{"compound": "Hg3ZrTe2Br6", "space_group": "R-3m", "method": "G0W0 with the Bethe-Salpeter equation (from r2SCAN)", "calculated optical band gap (G0W0-BSE) [eV]": 3.40, "lowest G₀W₀-BSE excitation energy at Q = 0 [eV]": 3.45, "calculated exciton binding energy included in the optical gap [eV]": 0.44}
{"compound": "okayamalite (Ca2SiB2O7)", "method": "G0W0 with the Bethe-Salpeter equation (from r2SCAN)", "remark": "estimated for the indirect exciton, with the direct one at 8.43 eV", "calculated optical band gap (G0W0-BSE) [eV]": 8.27}